First-principles data

r2SCAN+rVV10 gives BaRhAuBi2 (P2_1/m) an average volume of barium atoms by Bader partitioning of 26.7 Å^3, an average volume of rhodium atoms by Bader partitioning of 23.4 Å^3, an average volume of gold atoms by Bader partitioning of 26.1 Å^3 and an average volume of bismuth atoms by Bader partitioning of 27.7 Å^3.

r2SCAN+U predicts that Li2Mn2CrO6 (P2_1) has an average volume of lithium atoms by Bader partitioning of 3.2 Å^3, an average volume of manganese atoms by Bader partitioning of 7.2 Å^3, an average volume of chromium atoms by Bader partitioning of 7.8 Å^3 and an average volume of oxygen atoms by Bader partitioning of 13.5 Å^3.

r2SCAN gives In3GaSn (P21/m) an average volume of indium atoms by Bader partitioning of 25.5 Å^3, an average volume of gallium atoms by Bader partitioning of 22.1 Å^3 and an average volume of tin atoms by Bader partitioning of 28.3 Å^3.

r2SCAN gives Ca2Ga3Al4Ge (P-4m2) an average volume of calcium atoms by Bader partitioning of 15.0 Å^3, an average volume of gallium atoms by Bader partitioning of 30.9 Å^3, an average volume of aluminum atoms by Bader partitioning of 12.9 Å^3 and an average volume of germanium atoms by Bader partitioning of 29.1 Å^3.

r2SCAN+rVV10 predicts that CsRbHfBr6 (P-31c) has an average volume of cesium atoms by Bader partitioning of 39.4 Å^3, an average volume of rubidium atoms by Bader partitioning of 30.0 Å^3, an average volume of hafnium atoms by Bader partitioning of 12.5 Å^3 and an average volume of bromine atoms by Bader partitioning of 41.9 Å^3.

r2SCAN+rVV10 predicts that K2Tl2Te2S (C2/m) has an average volume of potassium atoms by Bader partitioning of 23.6 Å^3, an average volume of thallium atoms by Bader partitioning of 32.4 Å^3, an average volume of tellurium atoms by Bader partitioning of 52.1 Å^3 and an average volume of sulfur atoms by Bader partitioning of 34.6 Å^3.

r2SCAN gives CdZnSeS (R3m) an average volume of cadmium atoms by Bader partitioning of 20.7 Å^3, an average volume of zinc atoms by Bader partitioning of 14.7 Å^3, an average volume of selenium atoms by Bader partitioning of 31.0 Å^3 and an average volume of sulfur atoms by Bader partitioning of 29.5 Å^3.

r2SCAN+rVV10 gives TiF4 (P21/c) an average volume of titanium atoms by Bader partitioning of 6.7 Å^3 and an average volume of fluorine atoms by Bader partitioning of 13.7 Å^3.

r2SCAN predicts that Ba4MgGe2N6 (Fddd) has an average volume of barium atoms by Bader partitioning of 25.4 Å^3, an average volume of magnesium atoms by Bader partitioning of 6.9 Å^3, an average volume of germanium atoms by Bader partitioning of 9.4 Å^3 and an average volume of nitrogen atoms by Bader partitioning of 18.9 Å^3.

r2SCAN+rVV10 gives FrAcSe2 (R-3m) an average volume of francium atoms by Bader partitioning of 44.7 Å^3, an average volume of actinium atoms by Bader partitioning of 26.5 Å^3 and an average volume of selenium atoms by Bader partitioning of 42.6 Å^3.

r2SCAN gives ScPd9In2 (P4/mmm) an average volume of scandium atoms by Bader partitioning of 9.8 Å^3, an average volume of palladium atoms by Bader partitioning of 16.8 Å^3 and an average volume of indium atoms by Bader partitioning of 14.6 Å^3.

r2SCAN gives BaPd5Au7 (Imm2) an average volume of barium atoms by Bader partitioning of 22.6 Å^3, an average volume of palladium atoms by Bader partitioning of 16.2 Å^3 and an average volume of gold atoms by Bader partitioning of 19.6 Å^3.

r2SCAN gives La2Mn3FeSi4 (P-4m2) an average volume of lanthanum atoms by Bader partitioning of 21.0 Å^3, an average volume of manganese atoms by Bader partitioning of 13.9 Å^3, an average volume of iron atoms by Bader partitioning of 14.7 Å^3 and an average volume of silicon atoms by Bader partitioning of 20.3 Å^3.

r2SCAN gives MgMn4Pd15 (P4/mmm) an average volume of magnesium atoms by Bader partitioning of 5.4 Å^3, an average volume of manganese atoms by Bader partitioning of 10.8 Å^3 and an average volume of palladium atoms by Bader partitioning of 16.6 Å^3.

r2SCAN predicts that Sc3Zr3PdTe2 (P-62m) has an average volume of scandium atoms by Bader partitioning of 12.3 Å^3, an average volume of zirconium atoms by Bader partitioning of 21.3 Å^3, an average volume of palladium atoms by Bader partitioning of 29.1 Å^3 and an average volume of tellurium atoms by Bader partitioning of 32.3 Å^3.

r2SCAN predicts that MnAu4Zn7 (P-1) has an average volume of manganese atoms by Bader partitioning of 12.8 Å^3, an average volume of gold atoms by Bader partitioning of 20.3 Å^3 and an average volume of zinc atoms by Bader partitioning of 12.8 Å^3.